Simulation summary

According to r2SCAN+U+rVV10, triclinic W2OF8 (#1) has a hole mass (at 5° from c) of 2.9 m_e and a hole mass (at 10° from b) of 13 m_e.
At the DFT (r2SCAN) level, trigonal SrDyIO6 (#163) shows a hole mass (in the ab plane) of 5.0 m_e and a hole mass (along c) of 10 m_e.
At the r2SCAN+rVV10 level, Ba8Sb4H2O (I4/mmm) shows a hole mass (in the ab plane) of 0.31 m_e and a hole mass (along c) of 8.7 m_e.
According to DFT (r2SCAN), tetragonal KYCu2O4 (#123) has a hole mass (in the ab plane) of 0.33 m_e.
At the DFT (r2SCAN) level, monoclinic Na6ZnSi2 (#12) shows a hole mass (along b) of 0.25 m_e, a hole mass (at 3° from [101]) of 0.91 m_e and a hole mass (at 2° from [10−1]) of 7.4 m_e.
According to DFT (r2SCAN), rhombohedral RbPaAs2O6 (#148) has a hole mass (in the ab plane) of 2.4 m_e and a hole mass (along c) of 7.4 m_e.
At the r2SCAN+U+rVV10 level, monoclinic VCl2F (#12) shows a hole mass (at 2° from the normal to the ab plane) of 8.5 m_e, a hole mass (along b) of 11 m_e and a hole mass (at 2° from a) of 25 m_e.
At the r2SCAN+rVV10 level, SrICl (P21/m) shows a hole mass (along b) of 0.89 m_e, a hole mass (along a) of 1.5 m_e and a hole mass (normal to the ab plane) of 21 m_e.
According to r2SCAN+rVV10, Ba5WN5 (C2/m) has a hole mass (at 4° from a) of 0.94 m_e, a hole mass (along b) of 2.1 m_e and a hole mass (at 4° from the normal to the ab plane) of 8.9 m_e.
According to r2SCAN+rVV10, Cs4PrAc3S8 (R-3m) has a hole mass (in the ab plane) of 1.8 m_e and a hole mass (along c) of 2.4 m_e.
At the r2SCAN+rVV10 level, rhombohedral K3NpPu3Te8 (#166) shows a hole mass (in the ab plane) of 2.7 m_e.
At the r2SCAN+U level, Sr2CrWO6 (P21/c) shows a hole mass (at 3° from the normal to the ab plane) of 2.0 m_e, a hole mass (along b) of 5.5 m_e and a hole mass (at 3° from a) of 5.8 m_e.
According to r2SCAN+rVV10, Rb3Pr2YSe6 (C2/m) has a hole mass (along a) of 0.57 m_e, a hole mass (along b) of 0.58 m_e and a hole mass (normal to the ab plane) of 3.2 m_e.
At the r2SCAN+rVV10 level, monoclinic KTlPu2Cl8 (#10) shows a hole mass (along b) of 5.0 m_e, a hole mass (at 10° from a) of 8.5 m_e and a hole mass (at 10° from the normal to the ab plane) of 38 m_e.
At the DFT (r2SCAN) level, orthorhombic EuLu2O4 (#62) shows a hole mass (along b) of 7.3 m_e.
According to DFT (r2SCAN), hexagonal Ba3LuB9O18 (#176) has a hole mass (in the ab plane) of 4.5 m_e and a hole mass (along c) of 19 m_e.